Computed values

MgAu4As2 (R-3m, No. 166)
functional: DFT (r2SCAN)
crystallographic density Dx: 8.94 g/cm³
energy above the convex hull of competing phases: 166 meV/atom
E_coh: 3.11 eV/atom

KNaMgTiO4 (I-4, No. 82)
functional: DFT (PBEsol)
crystallographic density Dx: 2.83 g/cm³

ScIn4 (Cmmm, No. 65)
functional: DFT (r2SCAN)
crystallographic density Dx: 7.17 g/cm³
energy above the convex hull of competing phases: 34 meV/atom
E_coh: 3.01 eV/atom
DOS at the Fermi level: 0.39 per eV per atom

Ag2OsTaO6 (P2_1/c, No. 14)
functional: DFT (r2SCAN)
crystallographic density Dx: 9.65 g/cm³
E_coh: 5.38 eV/atom
DOS at the Fermi level: 0.087 per eV per atom

Li3MnSb2 (P-4m2)
functional: DFT (r2SCAN)
crystallographic density Dx: 4.23 g/cm³
energy above the convex hull of competing phases: 48 meV/atom
E_coh: 2.71 eV/atom
DOS at the Fermi level: 0.17 per eV per atom

MgWO4 (C2/m, No. 12)
functional: r2SCAN+rVV10
crystallographic density Dx: 5.67 g/cm³
energy above the convex hull of competing phases: 70 meV/atom
E_coh: 6.23 eV/atom
measured: MgWO4 (P2/c): density 6.89 g/cm³

CeMoO3 (R3c, No. 161)
functional: r2SCAN+U
crystallographic density Dx: 7.02 g/cm³
energy above the convex hull of competing phases: 37 meV/atom

Cs2AsP2 (Fmmm, No. 69)
functional: DFT (r2SCAN)
crystallographic density Dx: 3.55 g/cm³
energy above the convex hull of competing phases: 14 meV/atom
E_coh: 2.79 eV/atom

SrTl2Bi (P4/mmm)
functional: DFT (r2SCAN)
crystallographic density Dx: 9.13 g/cm³
energy above the convex hull of competing phases: 22 meV/atom
E_coh: 2.55 eV/atom
DOS at the Fermi level: 0.31 per eV per atom

TlCrOF2 (P4/mmm, No. 123)
functional: DFT (r2SCAN)
crystallographic density Dx: 7.97 g/cm³
E_coh: 4.21 eV/atom

BiCuTe3 (R3m)
functional: DFT (PBE)
crystallographic density Dx: 7.01 g/cm³
energy above the convex hull of competing phases: 131 meV/atom
E_coh: 2.67 eV/atom
DOS at the Fermi level: 0.83 per eV per atom

U2OsC3 (Immm, No. 71)
functional: DFT (r2SCAN)
crystallographic density Dx: 14.20 g/cm³
energy above the convex hull of competing phases: 26 meV/atom
E_coh: 7.21 eV/atom
DOS at the Fermi level: 0.48 per eV per atom